Calculated properties

When L12 GaFe3 is calculated with r2SCAN, the C_V,m at 50 K is 15.2 J/(mol K), the C_V,m at 100 K is 51.6 J/(mol K), the C_V,m at 200 K is 82.8 J/(mol K), the C_V,m at 298 K is 91.6 J/(mol K), the C_V,m at 600 K is 97.6 J/(mol K) and the C_V,m at 1000 K is 98.8 J/(mol K).